Simulation summary

compound & space group & case & method & remark & result \\
\hline
AuOF & R-3 & - & r²SCAN + spin-orbit coupling & The holes are so heavy that they may hop rather than move in bands, which the calculation assumes & undoped Seebeck coefficient with scattering by density of states (900 K) -1025 μV/K \\
zinc-blende GaAs & F-43m & B on Ga's site next to interstitial Li & HSE06 & - & net spin moment (charge +1) 0 μB \\
SrAu3Ga5 & Cmcm & - & r²SCAN & - & states at Fermi level with spin-orbit coupling 0.27 per eV per atom \\
Er3Co2Ge4 & C2/m & - & r²SCAN & - & mean Bader basin volume (Er) 15.8 Å³; mean Bader basin volume (Co) 14.4 Å³; mean Bader basin volume (Ge) 21.8 Å³ \\
Y2S3 & Fddd & - & HSE06 & - & lowest optical phonon at the zone centre (negative if imaginary) 52.64 cm⁻¹ \\
CoSb2O3I2 & P-1 & - & r²SCAN+U+rVV10 & - & sizes of spin moments (with spin-orbit coupling, Co) 2.50 μB \\
Sr3O(CO4) & I4/mcm & hole-type charge carriers & HSE06 + spin-orbit coupling & - & Seebeck coefficient at 600 K (doping 1e+18 per cm³) 711 μV/K; Seebeck coefficient at 600 K (doping 1e+19 per cm³) 513 μV/K; Seebeck coefficient at 600 K (doping 1e+20 per cm³) 322 μV/K; Seebeck coefficient at 600 K (doping 1e+21 per cm³) 167 μV/K \\
In2GeS4 & C2/m & - & r²SCAN & - & nearest neighbours (In–S) 2.56 Å; nearest neighbours (Ge–S) 2.70 Å \\
CuCoSnS4 & Imma & - & r²SCAN + spin-orbit coupling & The undoped crystal's own electrons and holes change the coefficient by 10 μV/K or more up to 10¹⁹ per cm³ at 600 K and up to 10²⁰ at 900 K, and the second set's often at heavier doping and lower temperature too. Those values, of which some even have their sign reversed, hang on the gap, and on giving electrons and holes the same relaxation time. r2SCAN usually makes a gap too narrow & undoped conductivity over relaxation time (300 K) 9.7e-05 ×10¹⁸ per Ω m s; undoped conductivity over relaxation time (600 K) 0.068 ×10¹⁸ per Ω m s; undoped conductivity over relaxation time (900 K) 0.77 ×10¹⁸ per Ω m s \\
SnSi & F-43m & - & the learned potential PET-MAD, at its own relaxed structure and not DFT's & - & volume in a learned potential, at its own relaxed structure 27.38 Å³ per atom; formation energy in a learned potential, at its own relaxed structures 0.162 eV per atom; energy above rivals in a learned potential, at its own relaxed structures 162 meV per atom \\
Mg2InN & P63/mmc & (10-10) surface, ending in In (out of Mg2In) over 2 Mg (out of Mg2In) and 2 N & r²SCAN & - & outer atoms move out from slab middle (In) -0.31 Å \\
ErS2 & P2_1/c & - & r²SCAN shifted to the HSE06 gap & 4f levels left out & calculated onset above band gap 1.62 eV; onset of direct absorption at 10 per μm 2.76 eV; direct absorption at 589 nm 0.022 per μm; efficiency of an ideal solar cell 0.5 μm thick by direct absorption 3.6 % \\
CuInTeS & Cc & - & r²SCAN+rVV10 & - & electrons per atom (filled shells, Cu 3d) 9.8; band centre from the valence band top (filled shells, Cu 3d) -2.03 eV; electrons per atom (filled shells, In 5s) 1.1; band centre from the valence band top (filled shells, In 5s) -6.59 eV; electrons per atom (filled shells, In 5p) 1.6; electrons per atom (filled shells, Te 5s) 1.7 \\
Ge5Si11 & P1 & P on Ge's site, site 1a at 0.0 0.87 0.37, in the growth that favours it most & r²SCAN with HSE06 band edges & further charges may be stable & formation energy with Fermi level at valence band top (charge +1) -0.10 eV; formation energy with Fermi level at valence band top (charge 0) 0.96 eV \\
LaCoAs & I4_1md & - & GGA-PBEsol & - & formation energy -0.9 eV per atom \\
ScRhPdCd & F-43m & lattice parameters set to ScRhNiCd values & GGA-PBEsol & - & lowest optical phonon at the zone centre (negative if imaginary) 159.1 cm⁻¹ \\
NaGaO2 & R-3m & (0001)-plane biaxial strain: +2% & PET-OMat-S (machine-learned potential) & without LO-TO splitting & highest zone-center phonon frequency 519 cm⁻¹ \\
SrRhSn & P4/nmm & +3% uniaxial deformation along [110], cell otherwise fixed & r²SCAN & - & lowest optical phonon at the zone centre (negative if imaginary) 71.61 cm⁻¹ \\
Sr2Au4Al3Sn & P-4m2 & - & r²SCAN & - & states at the Fermi level per eV per atom of its element (Sr 4d) 0.43; states at the Fermi level per eV per atom of its element (Au 5d) 0.083; states at the Fermi level per eV per atom of its element (Al 3p) 0.48; states at the Fermi level per eV per atom of its element (Sn 5s) 0.044; states at the Fermi level per eV per atom of its element (Sn 5p) 0.25 \\
NaMnScF6 & P4_2nm & - & r²SCAN+U shifted to the HSE06 gap & - & onset of direct absorption at 1 per μm 6.03 eV; calculated onset above band gap 0.15 eV; onset of direct absorption at 10 per μm 7.43 eV; direct absorption at 589 nm 0.00 per μm; efficiency of an ideal solar cell 0.5 μm thick by direct absorption 0.0 % \\
C5H4As2O3Se2 & P-1 & pressurized to 2 GPa & GW (G0W0 from r²SCAN) & - & calculated band gap 2.7 eV \\
Ca2RuO4 & Pbca & O 1s core level & HSE06 & - & binding energy from the valence band top 527.70 eV \\
ScCo2Tl & Pmma & double counting: fixed, kelvin: 600 & PBEsol+DMFT at 600 K with a fixed double counting & - & magnetic ions' share of the states at the poorer edge of the gap by DMFT, taken as 0 if there is no gap or a wide band sets it 0.00 % \\
Y5Ag4In & P4/mmm & - & r²SCAN & - & reflectance (450 nm) 39 %; reflectance (550 nm) 45 %; reflectance (633 nm) 51 %; reflectance (650 nm) 52 % \\